* sodium trititanate in P2_1/m, no. 11: DFT-r2SCAN E_f -3.02 eV per atom [lab value: formation enthalpy -3479.8 kJ/mol (monoclinic, 298.15 K)]